We ran r²SCAN+rVV10 on C6H6CeNO8S in P-1 and found that its E_coh per atom is 5.16 eV atom⁻¹ and its density ρ is 2.72 g/cm3.
We ran r²SCAN+rVV10 on CCeI in C2/m, No. 12 and found that its E_coh per atom is 5.54 eV atom⁻¹, its density ρ is 5.80 g/cm3 and its E_form (SOC) is -1.028 eV atom⁻¹.
When Au₂CeSi₂ in I4/mmm, No. 139 is calculated with r²SCAN, the E_coh per atom is 4.67 eV atom⁻¹, the density ρ is 10.25 g/cm3 and the E_form (SOC) is -0.656 eV atom⁻¹.
We ran r²SCAN+rVV10 on Cs₆S₄Y in P6₃mc, No. 186 and found that its E_coh per atom is 3.41 eV atom⁻¹ and its density ρ is 3.75 g/cm3.